r²SCAN+U gives Cs₂NpF₈ in I4/mmm, no. 139 a shortest Np–F bond length of 2.12 Å and a shortest Cs–F bond length of 3.05 Å.
r²SCAN+U predicts that Na₂U(PO₄)₂ in P3̄, no. 147 has a shortest P–O bond length of 1.50 Å, a shortest Na–O bond length of 2.21 Å and a shortest U–O bond length of 2.27 Å.
r²SCAN gives MgPtAu in Cmcm, no. 63 a shortest Mg–Pt bond length of 2.69 Å and a nearest-neighbour Au–Au distance of 2.84 Å.
r²SCAN gives RhPdGe in F4̄3m, no. 216 a shortest Pd–Ge bond length of 2.49 Å and a shortest Rh–Ge bond length of 2.49 Å.
r²SCAN predicts that SrRuSi₃ in I4mm, no. 107 has a shortest Ru–Si bond length of 2.38 Å and a shortest Sr–Si bond length of 3.13 Å.
r²SCAN predicts that La3Pt8Ag in R3m has a nearest-neighbour Pt–Pt distance of 2.71 Å, a shortest La–Pt bond length of 3.06 Å and a shortest Pt–Ag bond length of 3.08 Å.
r²SCAN gives Ca4CmO(BO3)3 in Cm a shortest B–O bond length of 1.37 Å, a minimum Cm–O interatomic distance of 2.27 Å and a shortest Ca–O bond length of 2.31 Å.
r²SCAN gives Mn4GaSiC2 in P-6m2 a shortest Mn–C bond length of 1.96 Å, a shortest Mn–Si bond length of 2.52 Å and a shortest Mn–Ga bond length of 2.64 Å.
r²SCAN gives La₃Rh in Pnma, no. 62 a shortest La–Rh bond length of 2.77 Å.
r²SCAN+rVV10 predicts that Tl₉YSe₆ in I4/m, no. 87 has a shortest Y–Se bond length of 2.87 Å and a shortest Tl–Se bond length of 3.00 Å.
r²SCAN predicts that CaFe₆As₄ in P6̄m2, no. 187 has a shortest Fe–As bond length of 2.42 Å, a nearest-neighbour Fe–Fe distance of 2.48 Å and a shortest Ca–As bond length of 2.93 Å.
r²SCAN+U predicts that U₂NpO₆ in P3̄m1, no. 164 has a shortest Np–O bond length of 2.36 Å and a shortest U–O bond length of 2.36 Å.
r²SCAN predicts that GaCr₃N₂ in Cmcm, no. 63 has a shortest Cr–N bond length of 2.01 Å and a shortest Ga–Cr bond length of 2.64 Å.
r²SCAN gives Fe₂TiGa in P4/mmm, no. 123 a shortest Fe–Ga bond length of 2.57 Å and a shortest Fe–Ti bond length of 2.57 Å.
r²SCAN gives MgPt₄Zn₈ in I4/mmm, no. 139 a shortest Pt–Zn bond length of 2.56 Å and a shortest Mg–Zn bond length of 2.86 Å.
r²SCAN+rVV10 gives K₃U₃VSe₈ in R3̄m, no. 166 a shortest V–Se bond length of 2.73 Å, a shortest U–Se bond length of 2.86 Å and a shortest K–Se bond length of 3.25 Å.
r²SCAN+U+rVV10 gives molybdenum oxytrifluoride in Cm, no. 8 a shortest Mo–O bond length of 1.74 Å and a shortest Mo–F bond length of 1.84 Å.
r²SCAN gives CaNiSi in C2/m a shortest Ni–Si bond length of 2.26 Å and a shortest Ca–Ni bond length of 2.80 Å.
r²SCAN predicts that Ga₃Am(BO₃)₄ in C2, no. 5 has a shortest B–O bond length of 1.36 Å, a shortest Ga–O bond length of 1.91 Å and a shortest Am–O bond length of 2.36 Å.
r²SCAN+U gives Cs2CdFe3F12 in C2/m a shortest Fe–F bond length of 1.91 Å, a shortest Cd–F bond length of 2.20 Å and a shortest Cs–F bond length of 3.09 Å.
r²SCAN gives Ba₈Al in I4/mmm, no. 139 a shortest Ba–Al bond length of 3.73 Å and a nearest-neighbour Ba–Ba distance of 4.09 Å.
r²SCAN predicts that CaRh₂Zn₂B in P4/mmm, no. 123 has a shortest Rh–B bond length of 2.06 Å, a nearest-neighbour Zn–Zn distance of 2.48 Å and a shortest Ca–B bond length of 2.79 Å.
r²SCAN gives Mn₂Ni₉Zn in P4/mmm, no. 123 a nearest-neighbour Ni–Ni distance of 2.49 Å, a shortest Ni–Zn bond length of 2.49 Å and a shortest Mn–Ni bond length of 2.50 Å.
r²SCAN gives cadmium hexafluorozirconate in Fm3̄m, no. 225 a shortest Zr–F bond length of 2.01 Å and a shortest Cd–F bond length of 2.22 Å.